First-principles data

According to SevenNet-l3i5 (machine-learned potential), AlCr₆Si [#200] has a unit-cell volume of 94.63 Å³ and a number of formula units Z of 1.
At the r2SCAN+rVV10 level, CsLaZn2Br8 [R-3] shows a unit-cell volume (hexagonal axes, 36 atoms) of 1189 Å³.
At the DFT (r2SCAN) level, EuNaPd₄ [#216] shows a unit-cell volume (24 atoms) of 447.4 Å³.
At the r2SCAN+rVV10 level, AgNb₂Te₄ [#6] shows a unit-cell volume of 181.2 Å³ and a number of atoms in the cell of 7.
According to r2SCAN+U, dolomite-type SrSn(BO3)2 [R-3] has a unit-cell volume (hexagonal axes) of 357.6 Å³ and a number of atoms in the cell of 30.
According to PW91, L12 scandium trialuminide has a unit-cell volume (Z = 1) of 69.34 Å³ and a volume per atom of 17.33 Å³.
According to MACE-MPA-0 (machine-learned potential), O₇Sb₂Sn₂ [#14] has a unit-cell volume of 442.7 Å³ and a number of atoms in the cell of 22.
At the DFT (r2SCAN) level, Cu₄MgTi [#65] shows a unit-cell volume (Z = 2) of 159.2 Å³ and a volume per atom of 13.27 Å³.